Within DFT-r2SCAN, rhombohedral Al2PAs [R-3m] (on the lattice of Ga2PAs) is found to have a shear modulus (Hill average) of 44.51 GPa, a Young's modulus (Hill average) of 113.8 GPa, an elastic constant C11 of 150.5 GPa, an elastic constant C12 of 54.73 GPa and an elastic constant C13 of 44.18 GPa. orthorhombic NiCuAl [Amm2] was studied in SevenNet-l3i5 (machine-learned potential), where its shear modulus (Hill average) equals 50.56 GPa, its Young's modulus (Hill average) equals 133.0 GPa, its Poisson's ratio (Hill average) equals 0.315, its longitudinal speed of sound in a polycrystal equals 5.675 km/s, its transverse speed of sound in a polycrystal equals 2.949 km/s and its elastic Debye temperature equals 405.7 K. smithsonite (zinc carbonate) [R-3c] was studied in DFT-PBEsol, where its shear modulus (Hill average) equals 55.32 GPa, its Young's modulus (Hill average) equals 145.5 GPa, its elastic constant C11 equals 258.1 GPa, its elastic constant C12 equals 116.7 GPa and its elastic constant C13 equals 82.02 GPa. Within DFT-PBEsol, pyrite-type palladium diselenide (at 8 GPa) is found to have a shear modulus (Hill average) of 29.55 GPa, a Young's modulus (Hill average) of 82.70 GPa, an elastic constant C11 of 178.8 GPa, an elastic constant C12 of 116.4 GPa, an elastic constant C44 of 28.49 GPa and a Poisson's ratio (Hill average) of 0.400. tetragonal LiCa2CuO4 [P4/mmm] was studied in DFT-PBEsol, where its shear modulus (Hill average) equals 62.46 GPa, its Young's modulus (Hill average) equals 158.4 GPa, its elastic constant C11 equals 304.7 GPa, its elastic constant C12 equals 58.19 GPa, its elastic constant C13 equals 28.18 GPa and its elastic constant C33 equals 209.1 GPa. monoclinic Fe3Pt2Ni5 [P2/m] was studied in MACE-MPA-0 (machine-learned potential), where its shear modulus (Hill average) equals 77.81 GPa, its Young's modulus (Hill average) equals 206.1 GPa, its Poisson's ratio (Hill average) equals 0.324, its longitudinal speed of sound in a polycrystal equals 5.122 km/s, its transverse speed of sound in a polycrystal equals 2.611 km/s and its elastic Debye temperature equals 376.5 K. Within DFT-r2SCAN, Li2MgZrSeS3 [Pm] is found to have a shear modulus (Hill average) of 35.20 GPa, a Young's modulus (Hill average) of 86.90 GPa, a Poisson's ratio (Hill average) of 0.234, a longitudinal speed of sound in a polycrystal of 5.471 km/s and a transverse speed of sound in a polycrystal of 3.223 km/s. Within SevenNet-0 (machine-learned potential), tetragonal lanthanum disilicate (La2Si2O7) [P4_32_12] is found to have a shear modulus (Hill average) of 33.50 GPa, a Young's modulus (Hill average) of 91.03 GPa, an elastic constant C11 of 195.4 GPa, an elastic constant C12 of 98.48 GPa, an elastic constant C13 of 50.81 GPa and an elastic constant C33 of 182.1 GPa.